Calculated properties

When BeSiP₂ (#122) is calculated with LAK, the heat of formation is -0.45 eV atom⁻¹.

We ran r2SCAN on Sr5Zn2Al (I4/mcm) and found that its Vzz at the Zn nucleus is -1.89 ×10²¹ V/m², its EFG asymmetry (Zn) is 0.83, its magnitude of e²qQ/h at the Zn site is 5.59 MHz, its max. NQR freq. (Zn) is 1.52 MHz, its Vzz at the Al nucleus is 0.68 ×10²¹ V/m² and its EFG asymmetry (Al) is 0.00.